Computed values

compound & space group & case & functional & remark & defect formation energy [eV] \\
\hline
thallium strontium niobium oxide TlSr$_{2}$NbO$_{6}$ & P2$_{1}$/c & neutral oxygen vacancy defect, under oxygen-rich conditions & PBEsol & - & 2.6 \\
calcium iridium germanide CaIr$_{2}$Ge$_{2}$ & I4/mmm & neutral germanium vacancy defect, 25 atoms per supercell, pure elements as reference & r²SCAN+SOC & doubtful: it includes the strain energy of another functional's geometry & 3.1 \\
strontium scandium fluoride Sr$_{2}$ScF$_{7}$ & P2$_{1}$/c & neutral scandium vacancy defect, under scandium-rich conditions & r2SCAN & - & 19.1 \\
ordered CuIn$_{0.5}$Al$_{0.5}$O$_{2}$ & Pmma & neutral copper on the indium site, 32 atoms per supercell, pure elements as reference & SevenNet-l3i5 (machine-learned potential) & - & 2.3 \\
Y$_{3}$IrPtAgIn$_{3}$ & P3 & neutral silver on the indium site, 27 atoms per supercell, pure elements as reference & SevenNet-0 (machine-learned potential) & - & 0.4 \\
copper tantalum oxide Cu$_{3}$Ta$_{7}$O$_{19}$ & P6$_{3}$/m & neutral oxygen vacancy defect, under oxygen-rich conditions & r2SCAN & - & 4.6 \\
barium molybdenum selenide BaMo$_{3}$Se$_{3}$ & P6$_{3}$/m & neutral molybdenum vacancy defect, under molybdenum-rich conditions & r2SCAN & - & -0.1 \\
chalcopyrite CuGaS$_{2}$ & I$\bar{4}$2d & neutral copper vacancy defect, under copper-rich conditions & r2SCAN & - & 0.6 \\
ordered BiSbS$_{1.5}$Se$_{1.5}$ & - & neutral selenium vacancy defect (next to 3 Bi and 2 Sb) in a sheet, 30 atoms per supercell, pure elements as reference & PBEsol & doubtful: it relaxed to a cell whose proportions differ from the given one's by over 8% & 1.2 \\
gold indium telluride AuInTe$_{2}$ & - & neutral gold vacancy defect in a sheet, 32 atoms per supercell, pure elements as reference & HSE06 & - & 1.1 \\
MoNi6Al & P4/mmm & neutral Mo vacancy, 32-atom cell, from the pure elements & r2SCAN & - & 0.9 \\
Ti$_{4}$C$_{3}$O & Cmmm & neutral titanium vacancy defect, 4g site at (0.26, 0, 0), under Ti-rich conditions & r2SCAN & - & 4.9 \\
CaTaNO2 & No. 140 & neutral Ca antisite on the Ta site, 40-atom cell, from the pure elements & rVV10 & doubtful: it includes the strain energy of another functional's geometry & 6.2 \\
Na$_{4}$BeAlSi$_{4}$O$_{12}$Cl & I$\bar{4}$ & neutral native silicon interstitial, 46 atoms per supercell, pure elements as reference & r2SCAN & - & 4.2 \\
Ti$_{2}$N$_{2}$O & P1 & neutral oxygen vacancy defect (site 1 of 3), 30 atoms per supercell, pure elements as reference & LDA & doubtful: it includes the strain energy of another functional's geometry & 4.8 \\
PdAu$_{7}$ intermetallic & Fm$\bar{3}$m & neutral native palladium interstitial, 32-atom host supercell, Pd-rich regime & TM & doubtful: it includes the strain energy of another functional's geometry & 3.8 \\
hafnium zirconium carbide Hf$_{2}$ZrC$_{3}$ & P$\bar{3}$m1 & neutral zirconium vacancy defect, 36 atoms per supercell, pure elements as reference & HSE06 & doubtful: it includes the strain energy of another functional's geometry & 10.9 \\
Ta2WMoN4 & P3m1 & neutral W-on-Ta antisite (site 2 of 2), 32-atom cell, from the pure elements & optB86b-vdW & doubtful: it includes the strain energy of another functional's geometry & 1.4 \\
lithium mercury aluminum selenide LiHg$_{2}$AlSe$_{4}$ & I$\bar{4}$ & neutral mercury vacancy defect, under mercury-rich conditions & r²SCAN+rVV10 & - & 2.4 \\
Mg$_{2}$Au$_{3}$Ag$_{4}$ intermetallic & C2/m & neutral gold on the magnesium site, 36 atoms per supercell, pure elements as reference & HSE06 & doubtful: it includes the strain energy of another functional's geometry & 1.0 \\
PtAu$_{2}$Zn intermetallic & I$\bar{4}$m2 & neutral platinum on the gold site (site 2 of 2), 32 atoms per supercell, pure elements as reference & HSE06 & doubtful: it includes the strain energy of another functional's geometry & -0.2 \\
Co$_{8}$Ni intermetallic & I4/mmm & neutral nickel on the cobalt site (next to 11 Co and 1 Ni), 27-atom host supercell, Co-rich regime & BEEF-vdW & doubtful: it includes the strain energy of another functional's geometry & -0.2 \\
TaMo15 & Pm-3m & neutral Mo vacancy (site 3 of 4), 32-atom cell, Ta-rich & MACE-MPA-0 (machine-learned potential) & - & 3.1 \\
iron chloride FeCl$_{4}$ & Cmmm & neutral chlorine vacancy defect (1-fold site), 40-atom host supercell, Fe-rich regime & rVV10 & - & -0.3 \\
TaW$_{3}$S$_{4}$Se$_{4}$ & Imm2 & neutral tungsten vacancy defect (next to 4 S and 2 Se), 24 atoms per supercell, pure elements as reference & r²SCAN+D3(BJ) & - & 4.5 \\
NbCoAl$_{5}$ intermetallic & P4/mmm & neutral cobalt on the aluminum site (11-fold site), 28 atoms per supercell, pure elements as reference & TM & doubtful: it includes the strain energy of another functional's geometry & 0.1 \\
Ba2Pt3ZnSi4 & P-4m2 & neutral Si interstitial, 30-atom cell, from the pure elements & LDA & doubtful: it includes the strain energy of another functional's geometry & 0.7 \\